Computed values

SrSiP2 (I-42d) by r2SCAN, static, by perturbation theory => static powder SHG coefficient 22.53 pm/V, maximum co-polarised NLO coefficient d in the static limit 30.78 pm/V